First-principles data

Within r2SCAN meta-GGA, Zr₂PTe in P6₃/mmc is found to have an average Zr Bader charge of 1.57 e, an average P Bader charge of -1.97 e and an average Te Bader charge of -1.18 e.
intermetallic Ta₅W in P3̄m1 (external pressure of 16 GPa) was studied in EAM (force field) (remark: without LO-TO splitting), where its ω_max(Γ) equals 183 cm-1.
Within r2SCAN+rVV10, amorphous Si₀.₉₅Ba₀.₀₅O₁.₉₅ (remark: a learned potential made the glass) is found to have a density (d) of 2.481 g cm⁻³, a modulus of elasticity in tension of 69.755 GPa, an average cation coordination number of 4.176, an average distance between bonded atoms of 1.729 Å and an energy of formation of -2.990 eV per atom.
Within r2SCAN meta-GGA, Yb₃Si₅ on top of InP(100) is found to have an interfacial energy of 0.43 J m-2.
intermetallic DyZn₁₂ in I4/mmm was studied in r2SCAN meta-GGA, where its product of resistivity and electron mean free path along the least favourable axis equals 20.1 ×10⁻¹⁶ Ω m².
zirconium chromium phosphide (ZrCr₅P₃) in P2₁/m was studied in r2SCAN meta-GGA, where its bulk modulus K equals 137 GPa.
Within r2SCAN meta-GGA, intermetallic Ag₃ZnGa in C2/m is found to have a modulus of the gallium nuclear quadrupole coupling e²Qq/h of 27.8 MHz and a highest Ga NQR frequency of 14.8 MHz.
Within r2SCAN meta-GGA, ordered AgGa₀.₂₅Al₁.₇₅ in P3̄m1 is found to have a mean atomic volume of 16.4 Å^3/atom.
Within HSE06 hybrid DFT, strontium yttrium copper oxide (Sr₂YCu₃O₇) in Pmmm is found to have a computed bandgap of 0.00 eV.
NiB₁₂H₁₂ in C2/c was studied in r2SCAN+rVV10 shifted to the HSE06 gap, where its index of refraction at 589 nm for light polarized perpendicular to the ab-plane equals 1.79, its n (E ∥ b, λ = 589 nm) equals 1.79 and its n_a(589 nm) equals 1.97.
Within r2SCAN meta-GGA, gadolinium dioxycarbonate in Ama2 is found to have an E_f of -2.99 eV per atom.
Within r2SCAN meta-GGA, calcium difluoride in Fm3̄m is found to have a shear elastic modulus of 44.2 GPa, a modulus of elasticity in tension of 114 GPa, a Poisson's ratio of 0.29, a theoretical density of 3.22 g cm⁻³, an incompressibility K of 89.6 GPa and an elastic anisotropy (universal index) of 0.38. As measured, CaF2 (Fm-3m) has a shear modulus of 42.7 GPa, a Young's modulus of 110 GPa, a Poisson's ratio of 0.29 (cubic, polycrystal, 293 K), a density of 3.18 g/cm³ (CaF2 type) and a bulk modulus of 82.71 GPa (single crystal).